Calculated properties

DFT (r2SCAN) predicts that PuLi$_{12}$N$_{6}$ [R$\bar{3}$, No. 148] has an energy above hull of 0.0 meV/atom, a cohesive energy of 3.32 eV/atom, a density of 3.45 g/cm³ and a formation energy with spin-orbit coupling of -0.655 eV/atom. DFT (r2SCAN) gives the (01$\bar{1}$5) Zr$_{8}$C$_{3}$O$_{2}$ surface [R$\bar{3}$m, No. 166] a surface energy of 1.94 J/m². DFT (r2SCAN) predicts that Be$_{2}$Pd$_{3}$Ti [P4/mmm, No. 123] has a resistivity times mean free path along worst axis of 23.8 ×10⁻¹⁶ Ω m². hybrid DFT (HSE06) predicts that AgPm$_{2}$KS$_{4}$ [Cmcm, No. 63] (remark: 4f levels left out) has a theoretical least direct gap of 2.23 eV. DFT (r2SCAN) predicts that RuFeTi$_{4}$ [Amm2, No. 38] has a bulk modulus of 144 GPa. DFT-LDA predicts that GaB$_{3}$P$_{2}$Sb$_{2}$ [Amm2, No. 38] has a density of states within about 0.2 eV of the Fermi level of 0.136 states/eV per atom. r2SCAN+rVV10 predicts that C$_{12}$H$_{12}$Cl$_{4}$CuN$_{2}$ [P$\bar{1}$, No. 2] has an elastic constant (C24) of 27.7 GPa, an elastic constant (C25) of 0.7 GPa, an elastic constant (C26) of -9.3 GPa, an elastic constant (C34) of 0.9 GPa, an elastic constant (C35) of 5.1 GPa and an elastic constant (C36) of -3.9 GPa. DFT (r2SCAN) predicts that AlCu$_{2}$Ti [P4/mmm, No. 123] has a density of states within about 0.2 eV of the Fermi level of 0.463 states/eV per atom, a mean Fermi velocity of 5.908 10⁵ m/s, a spin polarisation near the Fermi level of 9.96 % and a largest spin moment on one atom of 0.762 μB. r2SCAN+rVV10 predicts that AcKTe$_{4}$ [P4/nbm, No. 125] has a volume of 37.1 Å³ per atom. DFT (r2SCAN) predicts that Zr-for-Ti substitution at the TiSi/Si interface, TiSi(101) ∥ Si(001) (1.69×10¹⁴/cm²) (remark: an idealized interface; this method failed its lab check) has a segregation energy (from the interior of TiSi) of -0.04 eV and a shift of the electron barrier (doped less clean) of -0.01 eV. DFT (r2SCAN) gives the (100) surface of BaPtSi3 [I4mm] (ending in BaPtSi3 over BaPtSi3) a tensile surface stress averaged over directions of 1.7 N/m. DFT (r2SCAN) predicts that Pt$_{2}$CoW [I4/mmm, No. 139] (moments aligned ferromagnetically) (remark: doubtful: it includes the strain energy of another functional's geometry) has a formation energy of -0.14 eV per atom. r2SCAN+rVV10 predicts that K4OBr2 [I4/mmm] has a field gradient Vzz (O) of 1.14 ×10²¹ V/m², a field gradient's asymmetry (O) of 0.00, a quadrupole coupling size (O) of 0.708 MHz, a highest NQR line (O) of 0.212 MHz, a field gradient Vzz (Br) of -2.07 ×10²¹ V/m² and a field gradient's asymmetry (Br) of 0.00. r2SCAN + SOC gives holes in Sr$_{3}$P$_{4}$ [Fdd2, No. 43] (remark: The undoped crystal's own electrons and holes change the coefficient by 10 μV/K or more up to 10¹⁸ per cm³ at 900 K, and the second set's often at heavier doping and lower temperature too. Those values hang on the gap, and on giving electrons and holes the same relaxation time. r2SCAN usually makes a gap too narrow. HSE06 gives these bands a gap of 1.49 eV) a Seebeck coefficient at 900 K (doping 1e+18 per cm³) of 287 μV/K, a Seebeck coefficient at 900 K (doping 1e+19 per cm³) of 563 μV/K, a Seebeck coefficient at 900 K (doping 1e+20 per cm³) of 374 μV/K and a Seebeck coefficient at 900 K (doping 1e+21 per cm³) of 174 μV/K. r2SCAN+rVV10 predicts that ZrTiBi4 [I422] has a field gradient Vzz (Zr) of -3.90 ×10²¹ V/m², a field gradient's asymmetry (Zr) of 0.00, a quadrupole coupling size (Zr) of 16.6 MHz, a highest NQR line (Zr) of 4.98 MHz, a field gradient Vzz (Ti) of -3.04 ×10²¹ V/m² and a field gradient's asymmetry (Ti) of 0.00. r2SCAN+rVV10 gives Au$_{4}$AtCl$_{3}$ [Cmm2, No. 35] a mean Bader basin volume (Au) of 23.5 Å³, a mean Bader basin volume (At) of 40.6 Å³ and a mean Bader basin volume (Cl) of 25.8 Å³. DFT (r2SCAN) predicts that InRhIrTi [I$\bar{4}$m2, No. 119] (ε$_{biax}$ = -1% in the (001) plane) has a lowest optical phonon at the zone centre (negative if imaginary) of 138.7 cm⁻¹. DFT (r2SCAN) gives TaCr$_{3}$Ag$_{2}$S$_{8}$ [R$\bar{3}$m, No. 166] a volume of 19.3 Å³ per atom. DFT (r2SCAN) predicts that Ag2BeGeO4 [I-4] has a volume of 11.8 Å³ per atom. r2SCAN+U shifted to the HSE06 gap gives Cr$_{3}$Ca$_{2}$O$_{8}$ [P$\bar{1}$, No. 2] a refractive index at long wavelengths of 2.27, an electronic permittivity of 5.16, a refractive index at 589 nm of 2.66, a birefringence at long wavelengths of 0.423, a birefringence at 589 nm of 1.000 and an onset of direct absorption at 1 per μm of 2.12 eV. DFT (r2SCAN) predicts that CoMn$_{2}$Po [P4/nmm, No. 129] has a theoretical band gap of 0.00 eV. DFT (PBEsol) predicts that IrCr [P4/mmm, No. 123] (constrained to the VIr lattice) has a bulk modulus of 255 GPa. In experiments on TiS (α), the thermal conductivity is 4.81 W/(m K). DFT (r2SCAN) gives NiAs-type TiS (at a temperature of 300 K) (remark: metallic, and in good metals electrons carry most of the heat; the lattice part leaves out scattering by electrons, so may be too high) an electronic thermal conductivity by Wiedemann Franz at 300 K of 14 W/(m K), a lattice thermal conductivity of 25 W/(m K), an isotopically pure lattice thermal conductivity of 26 W/(m K), a lattice thermal conductivity in 100 nm grains of 15 W/(m K), a lattice thermal diffusivity of 10 mm²/s, an isochoric heat capacity of 2.44 MJ/(m³ K) and a heat capacity weighted anharmonic linewidth percent of frequency of 0.57. DFT (r2SCAN) predicts that Nb$_{4}$AgCu$_{3}$O$_{12}$ [P1, No. 1] has a longest distance from O to its first shell of neighbours of 2.253 Å.